tetragonal BaSrTi2O6(110) [perovskite (100)] with a cubic SrTiO3(100) overlayer / r²SCAN+rVV10 with HSE06 band edges / valence-band edge of SrTiO3 above that of BaSrTi2O6 -0.02 eV / conduction-band edge of SrTiO3 above that of BaSrTi2O6 0.01 eV